Task: estimate the r²SCAN+rVV10 result for C6H3FeN2O5 (C2/c).
Answer: total spin moment 0.00 μB/formula unit

Task: estimate the r²SCAN+SOC result for MnSe (P63mc) (remark: not the ground state).
Answer: total spin moment 5.00 μB/formula unit

Q: What does PBEsol give for HfNb4N3 (I4/mmm)?
A: The total spin moment is 0.00 μB/formula unit.

Task: estimate the PBE result for WReS3Se (P3m1) (remark: another spin order may be lower).
Answer: total spin moment 0.56 μB/formula unit

Task: estimate the r2SCAN result for ThZr(CN2)N2 (R3m).
Answer: total spin moment 0.00 μB/formula unit

Task: estimate the optB88-vdW result for MnBi2Te4 (R-3m) (remark: other calculations of this phase find no net moment).
Answer: total spin moment 5.00 μB/formula unit

Task: estimate the r²SCAN+U result for Li2MnOF3 (P41).
Answer: total spin moment 4.00 μB/formula unit

Task: estimate the rev-vdW-DF2 result for Nb3B2C2 (R-3m).
Answer: total spin moment 0.00 μB/formula unit

Task: estimate the LDA result for RuFeCoSi (F-43m).
Answer: total spin moment 4.25 μB/formula unit

Task: estimate the r2SCAN result for Cd2SnTe3 (R3m).
Answer: total spin moment 0.00 μB/formula unit

Q: What does r2SCAN give for RuBe2H6 (R-3)?
A: The total spin moment is 0.00 μB/formula unit.

Task: estimate the r2SCAN result for NiIr2Sn3 (Cmmm).
Answer: total spin moment 0.00 μB/formula unit